| formula | symmetry | theory | result |
|---|---|---|---|
| triclinic C16H11Cl4CsO6 | #2 | r²SCAN+rVV10 | second-order elastic constant C45 -2.3 GPa; second-order elastic constant C46 2.1 GPa; second-order elastic constant C56 1.4 GPa |
| tetragonal LaHfTiIr2 | #119 | r2SCAN | second-order elastic constant C11 181 GPa; second-order elastic constant C12 127 GPa; second-order elastic constant C13 114 GPa; second-order elastic constant C33 184 GPa; second-order elastic constant C44 23.2 GPa; second-order elastic constant C66 43.2 GPa |